Within r²SCAN, Ir-193 Moessbauer spectrometry of Ta2NiIr (P4/mmm) is found to have an Ir Mössbauer isomer shift with respect to iridium metal of 1.50 mm/s.
A Ti-site vacancy in karrooite (magnesium dititanate) (Cmcm) was studied in r²SCAN with HSE06 band edges (remark: further charges may be stable), where its unpaired electron number in the q = -4 state equals 0.00.
Within MS2, CaCl2-type calcium bromide is found to have a ΔEf of -2.15 eV per atom. Measurements on CaBr2 (Pnnm) find a formation enthalpy of -683 kJ/mol (CaCl2 type).
HfNiIr2 (P4/mmm) was studied in r²SCAN, where its ΔEf equals -0.72 eV per atom.
Within r²SCAN+rVV10, C24H20N2O6 (P-1) is found to have a stiffness coefficient c45 of -2.3 GPa, a stiffness coefficient c46 of 0.0 GPa and a stiffness coefficient c56 of 7.0 GPa.
Within DFT-LDA, W2FePt9 (P4/mmm) is found to have a mean atomic volume of 14.6 Å^3/atom.
Within r²SCAN+rVV10, In3Te (Imm2) is found to have an imaginary part of the interband dielectric function at 3 eV of 14 and an imaginary part of the interband dielectric function at 5 eV of 4.4.
TiMoGe (Pnma) (-1% strain applied along the [010] axis) was studied in GGA-PBEsol, where its mean atomic volume equals 15.4 Å^3/atom.
Within r²SCAN+rVV10 with HSE06 band edges, YOF (0001)/BAs (110) is found to have a ΔEv (YOF relative to BAs) of -3.61 eV and a ΔEc (YOF relative to BAs) of 1.30 eV.
ScAg4In (F-43m) was studied in r²SCAN, where its shortest Ag–Ag bond length equals 2.72 Å, its shortest Ag–In distance equals 3.20 Å and its shortest Sc–Ag distance equals 3.20 Å.
Within r²SCAN+rVV10, ZnMnGa4Se8 (P-4) is found to have an energy above the convex hull of 1 meV/atom, a cohesive energy of 3.54 eV per atom and a crystallographic density Dx of 5.06 g/cm³.
Electrons in ScTaCo2Sb2 (Pmn21) was studied in r²SCAN+SOC (remark: The undoped crystal's own electrons and holes change the coefficient by 10 μV/K or more up to 10¹⁹ per cm³ at 900 K, and the second set's often at heavier doping and lower temperature too. Those values hang on the gap, and on giving electrons and holes the same relaxation time. HSE06 gives these bands a gap of 1.21 eV), where its thermoelectric power at 300 K and a carrier density of 1e+18 cm⁻³ equals -628 uV/K, its thermoelectric power at 300 K and a carrier density of 1e+19 cm⁻³ equals -431 uV/K, its thermoelectric power at 300 K and a carrier density of 1e+20 cm⁻³ equals -247 uV/K and its thermoelectric power at 300 K and a carrier density of 1e+21 cm⁻³ equals -98 uV/K.